Simulation summary

| compound | symmetry | case | measured | functional | remark | result |
|---|---|---|---|---|---|---|
| Ba2Rh3IrSb4 | P-4m2 | - | - | DFT (r2SCAN) | - | net magnetization 0.0 μB/atom |
| Bi3Sn3Ti10 | P-62m | - | - | DFT (r2SCAN) | - | mean Bader charge on titanium atoms 0.95 e; mean Bader charge on tin atoms -1.66 e; mean Bader charge on bismuth atoms -1.51 e |
| Y2CoS2O14Te2 | P-1 | - | - | r2SCAN+U | - | √⟨u²⟩ per Cartesian component for Y at 0 K 0.037 Å; √⟨u²⟩ per Cartesian component for Co at 0 K 0.041 Å; √⟨u²⟩ per Cartesian component for Te at 0 K 0.035 Å; √⟨u²⟩ per Cartesian component for S at 0 K 0.042 Å; √⟨u²⟩ per Cartesian component for O at 0 K 0.062 Å |
| ZnIn2TeS3 | P1 | holes | - | HSE06 with spin–orbit coupling | - | Seebeck coefficient (1e+18 cm⁻³ doping, 300 K) 461 μV/K; Seebeck coefficient (1e+19 cm⁻³ doping, 300 K) 270 μV/K; Seebeck coefficient (1e+20 cm⁻³ doping, 300 K) 122 μV/K; Seebeck coefficient (1e+21 cm⁻³ doping, 300 K) 54 μV/K |
| V2Pd2O7 | C2/c | - | - | DFT (r2SCAN) | - | energy above the hull (EAH) 51 meV atom⁻¹; E_coh 5.14 eV/atom; volumetric mass density 4.05 g/cm³ |
| chalcopyrite AlCuTe2 | - | - | band gap = 2.06 eV (approximate) | hybrid DFT (HSE06) | - | theoretical Eg 2.2 eV |
| SiTe2 | I-42d | - | - | DFT (r2SCAN) | - | cell volume per atom 35 Å³ per atom |
| Pt2ZrScCa | I-4m2 | - | - | DFT (r2SCAN) | - | compression modulus 103 GPa |
| Ta2MgYN5 | Cmcm | - | - | hybrid DFT (HSE06) | - | theoretical Eg 1.0 eV |
| BeLi2SiO4 | C2221 | at 600 kelvin | - | DFT (r2SCAN) | - | frequency at which the normalised accumulated lattice thermal conductivity reaches 50% 92 cm⁻¹; frequency at which the normalised accumulated lattice thermal conductivity reaches 90% 269 cm⁻¹ |
| Nb2RhAl3 | P63/mmc | - | - | DFT (r2SCAN) | - | mean Bader charge on niobium atoms 0.53 e; mean Bader charge on rhodium atoms -3.51 e; mean Bader charge on aluminum atoms 0.82 e |
| InPt2Sr2 | C2/c | point defect V_{Pt} (q = 0), platinum chemical potential at its upper limit | - | DFT (r2SCAN) | - | energy of formation 2.1 eV |
| YbLaO3 | Pnma | at 300 kelvin | - | DFT (r2SCAN) | - | frequency at which the normalised accumulated lattice thermal conductivity reaches 50% 44 cm⁻¹; frequency at which the normalised accumulated lattice thermal conductivity reaches 90% 171 cm⁻¹ |
| Sn2Pb2In4K3Rb | I4mm | - | - | DFT (r2SCAN) | - | formation energy per atom -0.3 eV/atom |
| InYSe3 | P3m1 | 2D slab, 1L nanosheet | - | r2SCAN+D3(BJ) | - | theoretical direct gap Eg,dir 0.775 eV |
| Sc5HfAl3 | P63/mcm | - | - | DFT (r2SCAN) | - | unsigned on-site spin magnetic moment (Hf, w/ SOC) 0.31 Bohr magnetons; total spin moment (SOC included) 0.90 μB per formula unit |
| Tl2Cu(SO4)2·6H2O | P21/c | - | - | DFT (r2SCAN) | - | theoretical Eg 1.6 eV |
| IrY3 | Pnma | - | - | DFT-LDA | doubtful: it includes the strain energy of another functional's geometry | formation energy per atom -0.5 eV/atom |
| RuNbTa2 | P4/mmm | - | - | DFT (r2SCAN) | - | unscreened Drude plasma energy 5.50 eV; minimum unscreened plasma energy over polarizations 4.52 eV; position of the lowest plasmon resonance 22.29 eV; −ε1/ε2 at 633 nm 0.08; αs (opaque sample) 37 %; visible light transmittance of a 10 nm film 19 % |
| InCuGeSe4 | I-4 | point defect H_{i}, Δμ at the growth limit of lowest defect ΔHf | - | r2SCAN+rVV10 with HSE06 band edges | - | ΔHf (EF = E_VBM + Eg/2) 1.50 eV |
| Co5Hf4Sc | P4/mmm | - | - | DFT (r2SCAN) | - | free-carrier plasma frequency 3.93 eV; Fermi-surface rms average of vF 5.11 ×10⁵ m/s; figure of merit ρ0λ 17.0 ×10⁻¹⁶ Ω m²; ωp,min 3.77 eV; maximum plasma frequency 4.01 eV; resistivity scaling figure of merit ρλ for the best axis 15.9 ×10⁻¹⁶ Ω m² |
| Mg3Hg2Se5 | I-4m2 | holes | - | HSE06 with spin–orbit coupling | - | maximum S²σ/τ at room temperature 7.3 ×10¹⁰ W/(m K² s); maximum S²σ/τ at 600 K 19 ×10¹⁰ W/(m K² s); maximum S²σ/τ at 900 K 30 ×10¹⁰ W/(m K² s) |
| WOF3 | P212121 | - | - | r2SCAN+U | - | tungsten phonon band centre 193 cm⁻¹; oxygen phonon band centre 470 cm⁻¹; fluorine phonon band centre 327 cm⁻¹ |
| Cu2CdSiSe2S2 | C2 | - | - | r2SCAN with HSE06 band edges | - | p-type limit of EF − EV 0.12 eV; n-type doping limit below the CBM 0.90 eV |